Simulation summary

orthorhombic Eu2 In2 O5 (Pbam) / PBE+U (remark: another spin order may be lower) / total magnetic moment: 13.85 μB per formula unit
BaBe2MnCl8 (R-3) / r2SCAN+U / total magnetic moment: 5.00 μB per formula unit
tetragonal Cu2 N1 Ni2 (P4/mmm) / HSE06 (remark: another spin order may be lower) / total magnetic moment: 0.96 μB per formula unit
tetragonal Al2 As1 Sb1 (I-42d) / HSE06+D3 / total magnetic moment: 0.00 μB per formula unit
rhombohedral Ru2 Te2 Y3 (R-3m) / r2SCAN (remark: the magnetic order is undecided) / total magnetic moment: 1.19 μB per formula unit
cubic Co7 Ge6 V4 (Im-3m) / LDA (remark: another spin order may be lower) / total magnetic moment: 4.90 μB per formula unit
GdBiCr2O6 (Pmc21) / r2SCAN (remark: the magnetic order is undecided) / total magnetic moment: 0.00 μB per formula unit
zinc-blende mercury telluride / r2SCAN+rVV10 / total magnetic moment: 0.00 μB per formula unit
KPb2Cl5 (P21/c) / r2SCAN / total magnetic moment: 0.00 μB per formula unit
CoNi2Cl5Br (Cm) / rev-vdW-DF2 (remark: another spin order may be lower) / total magnetic moment: 7.00 μB per formula unit
AlCrVS4 (Pmc21) / r2SCAN / total magnetic moment: 0.00 μB per formula unit
orthorhombic cerium bromide (Cmcm) / PBEsol+SOC (remark: other calculations of this phase find no net moment) / total magnetic moment: 0.94 μB per formula unit
rhombohedral In1 Np3 Rb4 S8 (R-3m) / r2SCAN+rVV10 / total magnetic moment: 11.94 μB per formula unit
Y6Mg5Sn (Cmmm) / r2SCAN / total magnetic moment: 0.00 μB per formula unit
rhombohedral Ga3 Mg1 Pt3 (R3m) / r2SCAN / total magnetic moment: 0.00 μB per formula unit
rhombohedral As2 S2 Sr5 (R-3m) / r2SCAN / total magnetic moment: 0.00 μB per formula unit